{"formula": "CdGa2Se4 (cadmium gallium selenide)", "sg": "No. 42", "xc": "PBE", "volume of the unit cell [Å³]": 753.0, "number of formula units Z": 4}
{"formula": "Ta4Cu3", "sg": "No. 191", "xc": "LDA", "unit cell volume [Å³]": 102.0, "number of atoms in the cell": 7}
{"formula": "SrRuRhSi2", "sg": "No. 119", "xc": "MS-PBEl", "conventional cell volume [Å³]": 181.2, "number of atoms in the cell": 10, "volume per atom [Å³]": 18.12}
{"formula": "NbCu2", "sg": "No. 191", "xc": "r²SCAN+D3(BJ)-ATM", "unit cell volume [Å³]": 40.28, "number of atoms in the cell": 3}